Computed values

1. Cu2YCeO2Te2 in P4mm, #99: r2SCAN shifted to the HSE06 gap calculated excess of the optical onset over the energy gap 0.65 eV, lowest photon energy with direct absorption coefficient α_dir ≥ 10 μm⁻¹ 3.89 eV, absorption coefficient at 589 nm from direct transitions 0.00 per μm, ideal PCE at 0.5 μm absorber thickness (direct transitions only) 6.7 %
2. In2Ag2TeS3 in C2, #5: r2SCAN+rVV10 shifted to the HSE06 gap calculated excess of the optical onset over the energy gap 0.11 eV, lowest photon energy with direct absorption coefficient α_dir ≥ 10 μm⁻¹ 2.65 eV, absorption coefficient at 589 nm from direct transitions 6.2 per μm, ideal PCE at 0.5 μm absorber thickness (direct transitions only) 30.3 %
3. Y3CeK3Se8 in R-3m, #166: r2SCAN+rVV10 shifted to the HSE06 gap calculated excess of the optical onset over the energy gap 0.41 eV, lowest photon energy with direct absorption coefficient α_dir ≥ 10 μm⁻¹ 2.61 eV, absorption coefficient at 589 nm from direct transitions 0.026 per μm, ideal PCE at 0.5 μm absorber thickness (direct transitions only) 12.8 %
4. NpLi2NaS4 in I-4m2, #119: r2SCAN shifted to the HSE06 gap calculated excess of the optical onset over the energy gap 0.11 eV, lowest photon energy with direct absorption coefficient α_dir ≥ 10 μm⁻¹ 1.73 eV, absorption coefficient at 589 nm from direct transitions 20 per μm, ideal PCE at 0.5 μm absorber thickness (direct transitions only) 27.2 %
5. ZnThAsN in R-3m, #166: r2SCAN shifted to the HSE06 gap calculated excess of the optical onset over the energy gap 0.52 eV, lowest photon energy with direct absorption coefficient α_dir ≥ 10 μm⁻¹ 2.70 eV, absorption coefficient at 589 nm from direct transitions 2.6 per μm, ideal PCE at 0.5 μm absorber thickness (direct transitions only) 17.9 %
6. MgTmRbTe3 in Cmcm, #63: r2SCAN+rVV10 shifted to the HSE06 gap (remark: 4f levels left out) calculated excess of the optical onset over the energy gap 0.15 eV, lowest photon energy with direct absorption coefficient α_dir ≥ 10 μm⁻¹ 3.15 eV, absorption coefficient at 589 nm from direct transitions 0.00 per μm, ideal PCE at 0.5 μm absorber thickness (direct transitions only) 11.1 %
7. AlRb3As2 in Ibam, #72: r2SCAN+rVV10 shifted to the HSE06 gap calculated excess of the optical onset over the energy gap 0.50 eV, lowest photon energy with direct absorption coefficient α_dir ≥ 10 μm⁻¹ 2.19 eV, absorption coefficient at 589 nm from direct transitions 9.2 per μm, ideal PCE at 0.5 μm absorber thickness (direct transitions only) 18.9 %
8. TiThBa2S6 in C2/m, #12: r2SCAN+rVV10 shifted to the HSE06 gap calculated excess of the optical onset over the energy gap 0.28 eV, lowest photon energy with direct absorption coefficient α_dir ≥ 10 μm⁻¹ 2.26 eV, absorption coefficient at 589 nm from direct transitions 2.9 per μm, ideal PCE at 0.5 μm absorber thickness (direct transitions only) 21.2 %
9. Sr3GeBr2 in Immm: r2SCAN+rVV10 shifted to the HSE06 gap calculated excess of the optical onset over the energy gap 0.03 eV, lowest photon energy with direct absorption coefficient α_dir ≥ 10 μm⁻¹ 1.36 eV, absorption coefficient at 589 nm from direct transitions 26 per μm, ideal PCE at 0.5 μm absorber thickness (direct transitions only) 12.8 %
10. MnMgBi2S4Cl2 in C2/m, #12: r2SCAN shifted to the HSE06 gap calculated excess of the optical onset over the energy gap 0.23 eV, lowest photon energy with direct absorption coefficient α_dir ≥ 10 μm⁻¹ 3.18 eV, absorption coefficient at 589 nm from direct transitions 0.00 per μm, ideal PCE at 0.5 μm absorber thickness (direct transitions only) 8.3 %
11. Ga3ZnON3 in P1, #1: r2SCAN shifted to the HSE06 gap calculated excess of the optical onset over the energy gap 0.06 eV, lowest photon energy with direct absorption coefficient α_dir ≥ 10 μm⁻¹ 4.06 eV, absorption coefficient at 589 nm from direct transitions 0.00 per μm, ideal PCE at 0.5 μm absorber thickness (direct transitions only) 9.0 %
12. PbS (lead sulphide) in P63/mmc, #194: r2SCAN+rVV10 shifted to the HSE06 gap calculated excess of the optical onset over the energy gap 0.01 eV, lowest photon energy with direct absorption coefficient α_dir ≥ 10 μm⁻¹ 2.33 eV, ideal PCE at 0.5 μm absorber thickness (direct transitions only) 23.8 %